Calculated properties

RbAgRuBr6 (space group C2) / r²SCAN+rVV10 / VB1–VB2 splitting in the spin channel of the VBM: 0.11 eV
triclinic OsPbLi2Cl8 (space group P-1) / r²SCAN+rVV10 / VB1–VB2 splitting in the spin channel of the VBM: 0.32 eV
KLiTcBr6 (space group P-31c) / r²SCAN+rVV10 / VB1–VB2 splitting in the spin channel of the VBM: 0.00 eV
SrCrN2 (space group P21/c) / r2SCAN / VB1–VB2 splitting in the spin channel of the VBM: 0.13 eV
tetragonal MnPb2O4 (space group P-421c) / r²SCAN+U / VB1–VB2 splitting in the spin channel of the VBM: 0.02 eV
trigonal Ra3Fe2CmO9 (space group P-3m1) / r²SCAN+U / VB1–VB2 splitting in the spin channel of the VBM: 0.00 eV
triclinic IrCuAcO5 (space group P-1) / r2SCAN / VB1–VB2 splitting in the spin channel of the VBM: 0.18 eV
YbAgF4 (space group I4/mcm) / r2SCAN / VB1–VB2 splitting in the spin channel of the VBM: 0.00 eV
Bi5FeTi3O15 (space group P21) / r²SCAN+U / VB1–VB2 splitting in the spin channel of the VBM: 0.00 eV
monoclinic RhAg2F8 (space group C2/m) / r2SCAN / VB1–VB2 splitting in the spin channel of the VBM: 0.16 eV
monoclinic RuCe4At5 (space group C2/m) / r²SCAN+rVV10 / VB1–VB2 splitting in the spin channel of the VBM: 0.17 eV
rhombohedral OsSr3LiO6 (space group R-3c) / r2SCAN / VB1–VB2 splitting in the spin channel of the VBM: 0.00 eV
monoclinic PdTlF4 (space group C2/c) / r2SCAN / VB1–VB2 splitting in the spin channel of the VBM: 0.00 eV
orthorhombic UBrCl2 (space group Cmcm) / r²SCAN+rVV10 / VB1–VB2 splitting in the spin channel of the VBM: 0.00 eV
tetragonal TaMnBa2O6 (space group I4/mmm) / r²SCAN+U / VB1–VB2 splitting in the spin channel of the VBM: 0.98 eV
triclinic C16H20MnN10O4S2 (space group P-1) / r²SCAN+rVV10 / VB1–VB2 splitting in the spin channel of the VBM: 0.30 eV / energy distance to the opposite-spin VBM: 1.18 eV
AmSiF7 (space group P21) / r2SCAN / VB1–VB2 splitting in the spin channel of the VBM: 0.00 eV
triclinic Fe3CoBi4O12 (space group P1) / r²SCAN+U / VB1–VB2 splitting in the spin channel of the VBM: 0.01 eV
orthorhombic MnYSr2S5 (space group Cmc21) / r2SCAN / VB1–VB2 splitting in the spin channel of the VBM: 0.00 eV
monoclinic ScNi2Na3O6 (space group C2/m) / r²SCAN+U / VB1–VB2 splitting in the spin channel of the VBM: 0.02 eV
monoclinic NiPbSi2O6 (space group C2/c) / r²SCAN+U / VB1–VB2 splitting in the spin channel of the VBM: 0.00 eV
RbNa2CrH6 (space group Pnnm) / r2SCAN / VB1–VB2 splitting in the spin channel of the VBM: 0.00 eV / energy distance to the opposite-spin VBM: 0.44 eV
monoclinic OsLa2KO6 (space group P21/c) / r2SCAN / VB1–VB2 splitting in the spin channel of the VBM: 0.00 eV
cubic Cr2ZnO4 (space group Fd-3m) / r²SCAN+U / VB1–VB2 splitting in the spin channel of the VBM: 0.00 eV